Computed values

| compound | symmetry | functional | remark | result |
|---|---|---|---|---|
| C14H10O2N2Br2 | P-1 | r2SCAN+rVV10 | - | energy above the hull (EAH) 337 meV atom⁻¹; energy of cohesion 5.06 eV atom⁻¹; mass density 2.03 g/cm^3 |
| ordered K$_{0.75}$Na$_{0.25}$Si | P2$_{1}$/c | r²SCAN | - | energy above the hull (EAH) 0.0 meV atom⁻¹; energy of cohesion 2.92 eV atom⁻¹; mass density 1.71 g/cm^3 |
| Tl$_{2}$MoF$_{6}$ | P-3m1 | r2SCAN+U | - | energy above the hull (EAH) 0.0 meV atom⁻¹; mass density 6.84 g/cm^3; spin-orbit-corrected formation energy per atom -2.415 eV atom⁻¹ |
| BaCdSiSe4 | Ama2 | r2SCAN+rVV10 | - | energy above the hull (EAH) 0.0 meV atom⁻¹; energy of cohesion 3.93 eV atom⁻¹; mass density 4.83 g/cm^3 |
| Ag$_{2}$VO$_{2}$(AsO$_{4}$) | P-1 | r²SCAN | - | energy above the hull (EAH) 1 meV atom⁻¹; energy of cohesion 4.45 eV atom⁻¹; mass density 5.56 g/cm^3 |
| CsVHP3O10 | C2/c, No. 15 | r2SCAN+U | - | energy above the hull (EAH) 0.0 meV atom⁻¹; mass density 3.23 g/cm^3 |
| Sc$_{2}$O$_{2}$(SeO$_{3}$) | P2$_{1}$/c | r²SCAN | - | energy above the hull (EAH) 0.0 meV atom⁻¹; energy of cohesion 5.85 eV atom⁻¹; mass density 3.84 g/cm^3 |
| SiAsS | P-1 | r2SCAN+rVV10 | - | energy above the hull (EAH) 67 meV atom⁻¹; energy of cohesion 4.01 eV atom⁻¹; mass density 3.22 g/cm^3 |
| Ra2SrNpO6 | P21/c | r²SCAN | - | energy above the hull (EAH) 0.0 meV atom⁻¹; energy of cohesion 5.81 eV atom⁻¹; mass density 8.14 g/cm^3; spin-orbit-corrected formation energy per atom -3.226 eV atom⁻¹ |
| YAc2MoO6 | P21/c | r2SCAN+U | - | energy above the hull (EAH) 11 meV atom⁻¹; mass density 8.11 g/cm^3; spin-orbit-corrected formation energy per atom -3.375 eV atom⁻¹ |
| Mg$_{30}$NiMnO$_{32}$ | P4/mmm | r2SCAN+U | - | energy above the hull (EAH) 4 meV atom⁻¹; mass density 3.76 g/cm^3 |
| HoErO$_{2}$Se | P2$_{1}$/m | r²SCAN | 4f levels left out | energy above the hull (EAH) 1 meV atom⁻¹; mass density 8.17 g/cm^3 |